1. WMoC2 [Pmm2]: r2SCAN 5d-projected electron count per W site in the occupied bands 4.6, centroid of the occupied W 5d PDOS (E_F = 0) -3.84 eV, 4d-projected electron count per Mo site in the occupied bands 4.9, centroid of the occupied Mo 4d PDOS (E_F = 0) -3.49 eV, 2p-projected electron count per C site in the occupied bands 3.3, centroid of the occupied C 2p PDOS (E_F = 0) -3.99 eV
2. Mn2SiTe4 [I-4]: r²SCAN+rVV10 calculated E_gap 0.97 eV
3. TlPb2Cl5 [P21/c]: r²SCAN+rVV10 (remark: without LO-TO splitting) highest-frequency Γ mode without LO–TO splitting 219 cm^-1
4. rhombohedral LaYSbBi [R3m, #160], Se dopant on a Sb site, on 1 of 7 sublattice sites: PBEsol DOS within ~0.4 eV of E_F 0.193 states/eV per atom
5. tetragonal Bi2SrKO6 [I-42m, #121]: r2SCAN V/N 15.0 Å³/atom
6. orthorhombic In2BiLaO6 [Imm2, #44]: SCAN (remark: doubtful: it includes the strain energy of another functional's geometry) enthalpy of formation -2.15 eV atom⁻¹
7. hexagonal Mo4Zr9O3 [P6_3/mmc, #194]: r2SCAN (remark: metallic, and in good metals electrons carry most of the heat) K/μ 2.29, longitudinal elastic wave velocity (v_l) 5.88 km/s, shear wave velocity 3.09 km/s, average elastic wave velocity v_m 3.45 km/s, characteristic Debye temperature Θ 398 K, minimum lattice thermal conductivity κ_min 1.0 W m⁻¹ K⁻¹
8. W2CuAl5 [P4/mmm]: PBEsol (remark: doubtful) bulk resistivity at room temperature 24.9 μΩ·cm
9. hexagonal Sn3CuRu2Mg3 [P-62m, #189]: r2SCAN modulus of the ruthenium nuclear quadrupole coupling e²Qq/h 75.9 MHz, highest-frequency Ru NQR line 22.8 MHz, zz component of the Cu electric-field-gradient tensor in its principal axis system 3.09 ×10²¹ V/m², EFG asymmetry parameter η at the Cu site 0.00, modulus of the copper nuclear quadrupole coupling e²Qq/h 16.4 MHz, highest-frequency Cu NQR line 8.21 MHz
10. orthorhombic Au3Ag5Ba2 [Ibam, #72]: r2SCAN partial DOS of Ba 5d states at E_F per eV and Ba atom 0.40, partial DOS of Ag 4d states at E_F per eV and Ag atom 0.028, partial DOS of Au 5d states at E_F per eV and Au atom 0.040
11. trigonal Sn2PtS5Se [P3m1, #156]: rVV10 wavenumber of the lowest-lying optical phonon at the Brillouin zone centre (negative if imaginary) 24.44 cm^-1
12. RhV3O9 [C2/c]: r2SCAN ΔE_hull 5 meV per atom, cohesive energy (E_coh) 5.65 eV atom⁻¹, volumetric mass density 3.39 g cm⁻³